Calculations on Ag6S2F3 (P-1) with DFT (r2SCAN) yield a V/N of 17.2 Å³/atom. With r2SCAN+rVV10, we obtain for orthorhombic BaMn2OTe2 (Pmmn, orthorhombic) a V/N of 27.3 Å³/atom.